Q: What does r2SCAN+D4 give for Cs2Li4BiSb [Pmm2, orthorhombic] (remark: doubtful)?
A: The average high-frequency dielectric constant is 6.035 and the orientationally averaged refractive index in the long-wavelength limit is 2.457.

Task: estimate the DFT-PBEsol result for MgCdS2 [C2/m, monoclinic].
Answer: average high-frequency dielectric constant 6.070 and orientationally averaged refractive index in the long-wavelength limit 2.464

Task: estimate the DFT-r2SCAN result for SiO2 [C2/m, monoclinic].
Answer: average high-frequency dielectric constant 3.153 and orientationally averaged refractive index in the long-wavelength limit 1.776
In the lab, SiO2 (amorphous) shows an electronic permittivity of 2.098 (extrapolated from visible refractive index, refractive index dispersion). In the lab, SiO2 (quartz, P3121) shows a refractive index of 1.553 (at 589.3 nm, 293 K).

Q: What does r2SCAN+D3(BJ) give for Mg2HgZnTe4 [Pmm2, orthorhombic]?
A: The average high-frequency dielectric constant is 7.057 and the orientationally averaged refractive index in the long-wavelength limit is 2.656.

Task: estimate the r2SCAN+D4 result for MgCdSe2 [P-4m2, tetragonal] (+1.5% (100) biaxial strain, out-of-plane dimension fixed).
Answer: average high-frequency dielectric constant 5.221 and orientationally averaged refractive index in the long-wavelength limit 2.285

Task: estimate the DFT-PBEsol result for NaSbO2 [C2/c, monoclinic] (remark: doubtful).
Answer: average high-frequency dielectric constant 4.702 and orientationally averaged refractive index in the long-wavelength limit 2.168

Q: What does DFT-PBEsol give for Ba3NAs [P6_3/mmc, hexagonal] (remark: doubtful)?
A: The average high-frequency dielectric constant is 11.08 and the orientationally averaged refractive index in the long-wavelength limit is 3.328.

Task: estimate the DFT-PBEsol result for Bi2OTe2 [Cmc2_1, orthorhombic] (remark: doubtful).
Answer: average high-frequency dielectric constant 21.27, lattice thermal conductivity at 300 K, averaged over x, y and z 0.650 W m-1 K-1, isotopically pure lattice thermal conductivity κ_pure at 300 K, averaged over x, y and z 0.651 W m-1 K-1 and orientationally averaged refractive index in the long-wavelength limit 4.611

Q: What does DFT-r2SCAN give for Ba3SiO5 [P-43m, cubic]?
A: The average high-frequency dielectric constant is 3.312, the orientationally averaged refractive index in the long-wavelength limit is 1.820 and the ne − no is 0.000.

Q: What does DFT-PBEsol give for ScPS2 [Cm, monoclinic] (remark: doubtful)?
A: The average high-frequency dielectric constant is 8.189 and the orientationally averaged refractive index in the long-wavelength limit is 2.862.

Q: What does DFT-PBEsol give for Ca2MgAl6C6 [P-31m, trigonal] (remark: doubtful)?
A: The average high-frequency dielectric constant is 8.859, the lattice thermal conductivity at 300 K, averaged over x, y and z is 12.83 W m-1 K-1, the phonon thermal conductivity perpendicular to the c-axis at 300 K is 14.58 W m-1 K-1, the lattice thermal conductivity in the c direction at 300 K is 9.328 W m-1 K-1, the isotopically pure lattice thermal conductivity κ_pure at 300 K, averaged over x, y and z is 13.06 W m-1 K-1 and the orientationally averaged refractive index in the long-wavelength limit is 2.976.

Q: What does DFT (LDA) give for RbHI2 [I4/mcm, tetragonal]?
A: The average high-frequency dielectric constant is 3.413, the orientationally averaged refractive index in the long-wavelength limit is 1.847 and the ne − no is -0.267.

Task: estimate the DFT-r2SCAN result for double perovskite Ba2ScNbO6 [Fm-3m].
Answer: average high-frequency dielectric constant 4.757, orientationally averaged refractive index in the long-wavelength limit 2.181 and ne − no 0.000

Q: What does DFT-PBEsol give for SrCd2As2O8 [R-3, rhombohedral]?
A: The average high-frequency dielectric constant is 4.118, the orientationally averaged refractive index in the long-wavelength limit is 2.029 and the ne − no is -0.002.

Task: estimate the r2SCAN+D3(BJ)-ATM result for Mg2Bi2S4IBr [Cm].
Answer: average high-frequency dielectric constant 6.684 and orientationally averaged refractive index in the long-wavelength limit 2.585